Simulation summary

| crystal | space group | theory | remark | result |
|---|---|---|---|---|
| Al3ZnTi2 | Cmmm, No. 65 | r2SCAN | - | unit cell volume (Z = 2) 185.7 Å³ |
| GaCuCl4 | P-42c, No. 112 | HSE06 | - | unit cell volume (12 atoms) 325.1 Å³ |
| zirconium orthosilicate | P2/c, No. 13 | r2SCAN | - | unit cell volume 115.6 Å³; number of atoms in the cell 12; volume per atom 9.630 Å³ |
| CrCoCsCl6 | F-43m, No. 216 | r2SCAN | - | unit cell volume 916.2 Å³; number of formula units Z 4 |
| Tc2CdO6S2 | P-3m1, No. 164 | r2SCAN | - | unit cell volume (11 atoms) 226.2 Å³ |
| Cd3Se2Te | P63mc, No. 186 | Stillinger-Weber (force field) | - | unit cell volume (Z = 2) 356.2 Å³; volume per atom 29.68 Å³ |
| LaRh(BO3)2 | R-3 | r2SCAN | - | unit cell volume (hexagonal axes) 339.9 Å³; number of formula units Z 3 |
| PtRuZrSc | F-43m, No. 216 | PET-OMat-S (machine-learned potential) | - | unit cell volume (Z = 4) 283.8 Å³ |
| gadolinium oxyfluoride | Cm, No. 8 | r2SCAN | - | unit cell volume 715.3 Å³; number of formula units Z 12; volume per atom 19.87 Å³ |
| Ga2Cu4Ti3 | P-62m, No. 189 | HSE12s | - | unit cell volume (9 atoms) 129.2 Å³ |
| InPb2O3F | P4/nmm, No. 129 | HSE06 | - | unit cell volume (Z = 2) 226.7 Å³; volume per atom 16.20 Å³ |
| PbSi4C7 | P-6, No. 174 | LDA | - | unit cell volume 161.1 Å³; number of atoms in the cell 12 |
| ordered In0.5Ga0.5As0.5P0.5 | Pmm2, No. 25 | PBE | - | unit cell volume (4 atoms) 100.1 Å³; volume per atom 25.02 Å³ |
| SnGa2NiAg2La3 | Ima2, No. 46 | r2SCAN+rVV10 | - | unit cell volume (36 atoms) 822.2 Å³; volume per atom 22.84 Å³ |
| Ba4C2N4Br2ICl | P1, No. 1 | PBEsol | doubtful: it relaxed to a cell whose proportions differ from the given one's by over 8% | unit cell volume 367.6 Å³; number of formula units Z 1 |
| AlCd2NaSe3S | Cm, No. 8 | LDA | - | unit cell volume 406.1 Å³; number of atoms in the cell 16 |
| TcMnBr6 | P312, No. 149 | r2SCAN+U | - | unit cell volume 214.4 Å³; number of formula units Z 1 |
| Mo5Ge3 | P63/mcm, No. 193 | revPBE | - | unit cell volume (16 atoms) 250.1 Å³ |
| Cs3Ca2Cl7 | I4/mmm | r2SCAN+rVV10 | - | unit cell volume 794.2 Å³; number of formula units Z 2; volume per atom 33.09 Å³ |
| TiIrZn | P-3m1 | r2SCAN | - | unit cell volume (6 atoms) 87.18 Å³; volume per atom 14.53 Å³ |
| Am2CaBa3O9 | P-3m1, No. 164 | r2SCAN | - | unit cell volume 243.9 Å³; number of formula units Z 1 |
| Ge4STe3 | R3m, No. 160 | r2SCAN | - | unit cell volume (hexagonal axes) 636.6 Å³; number of formula units Z 3 |
| Ba2SiO4 | P21/m | r2SCAN | - | unit cell volume 248.5 Å³; number of formula units Z 2 |
| CuAgCl2 | R-3m, No. 166 | PBEsol | - | unit cell volume (hexagonal axes) 212.9 Å³; number of formula units Z 3 |